Simulation summary

Mo3WIr2Cu2 (C222) by HSE06 → volume 14.1 A^3/atom
Ga₄PAs₂Sb (P4̄m2) by WC → volume 23.8 A^3/atom
Rb₂BeHfSe₄ (Fddd) by r²SCAN+rVV10 → volume 31.2 A^3/atom
CoMnTe (F-43m) by r²SCAN → volume 16.6 A^3/atom
Sc₂CoSnGe (C2/m) by r²SCAN → volume 18.5 A^3/atom
TlNpWO₆ (Cm) by r²SCAN+U → volume 17.8 A^3/atom
CaNi₂O₄ (Pbcm) by r²SCAN → volume 10.0 A^3/atom
BaCdBiH (P4/nmm) by SevenNet-l3i5 (machine-learned potential) → volume 26.6 A^3/atom